Simulation summary

At the r2SCAN+rVV10 level, Cl4 H4 N4 (P-1, triclinic) shows a volume of the unit cell of 167.4 Å³ and a number of atoms in the cell of 12.
According to r2SCAN+rVV10, Br1 Hg3 Sb1 (R-3c, rhombohedral) has a volume of the unit cell (hexagonal axes) of 957.6 Å³ and a number of atoms in the cell of 30.
At the BEEF-vdW level, half-Heusler GdPdBi shows a volume of the unit cell (12 atoms) of 321.1 Å³.
According to GGA-PBEsol, Ag2 Al1 F6 Na1 (R-3, rhombohedral) has a volume of the unit cell (hexagonal axes, Z = 3) of 375.2 Å³.
At the r²SCAN level, Na3CuNb2Sb2O12 (P-1) shows a volume of the unit cell (Z = 2) of 530.0 Å³ and a volume per atom of 13.25 Å³.
At the GGA-PBE level, Pt5B (I4/mmm) shows a volume of the unit cell of 176.2 Å³, a number of atoms in the cell of 12 and a volume per atom of 14.68 Å³.
At the GGA-PBEsol level, C1 Er1 Ga1 Ru2 (Cmcm, orthorhombic) shows a volume of the unit cell of 306.0 Å³ and a number of formula units Z of 4.
According to GGA-PBEsol, germanium diselenide (P6_222, hexagonal) has a volume of the unit cell (9 atoms) of 306.8 Å³.